First-principles data

1. CuMg2Co3O8 (R3m): r2SCAN+U formation enthalpy -1.62 eV/atom
2. La4Rh7Sb6 (Im-3m): r2SCAN optical reflectivity R at 450 nm 43 %, optical reflectivity R at 550 nm 43 %, optical reflectivity R at 633 nm 49 %, optical reflectivity R at 650 nm 50 %
3. VFe3 (Pm-3m): rSCAN (remark: doubtful) magnetic moment 1.20 Bohr magnetons per atom
4. gamma-palladium(II) chloride, electron carriers: r2SCAN with spin–orbit coupling (remark: The undoped crystal's own electrons and holes change the coefficient by 10 μV/K or more up to 10¹⁹ per cm³ at 900 K, and the second set's often at heavier doping and lower temperature too. Those values hang on the gap, and on giving electrons and holes the same relaxation time. r2SCAN usually makes a gap too narrow. HSE06 gives these bands a gap of 2.08 eV) peak thermoelectric power factor per relaxation time at 300 K 7.5 ×10¹⁰ W/(m K² s), peak thermoelectric power factor per relaxation time at 600 K 20 ×10¹⁰ W/(m K² s), peak thermoelectric power factor per relaxation time at 900 K 34 ×10¹⁰ W/(m K² s)
5. zinc tantalate (Imm2): r2SCAN (remark: signs depend on the cell's orientation) electronic EO coefficient r33^el 2.42 pm/V, electronic EO coefficient r42^el -0.56 pm/V, electronic EO coefficient r51^el -0.35 pm/V, electronic EO coefficient r23^el -0.51 pm/V, electronic EO coefficient r13^el -0.30 pm/V
6. V3Ag4 (P6/mmm): PET-MAD-S 1.6 (machine-learned potential) lowest optical phonon frequency at Γ (imaginary shown as negative) 81.34 1/cm
7. beta-strontium orthosilicate (P21/c): r2SCAN fraction of the positive contribution to thermal expansion canceled by modes with negative Grüneisen parameters at 300 K (r2SCAN) 0.00 %, r2SCAN full-QHA average linear CTE at 300 K 11.5 ppm/K, mean linear CTE (300–1000 K) mismatch with 5 × 10⁻⁶/K (r2SCAN) 7.09 ppm/K
8. Ba3MgNb2O9 (P-3m1), Co on Mg's site: HSE06 transition level ε(3+/2+) measured from the VBM 0.42 eV, transition level ε(3+/2+) measured down from the CBM 3.85 eV, transition level ε(2+/+) measured from the VBM 0.58 eV, transition level ε(2+/+) measured down from the CBM 3.70 eV, transition level ε(+/0) measured from the VBM 1.48 eV, transition level ε(+/0) measured down from the CBM 2.80 eV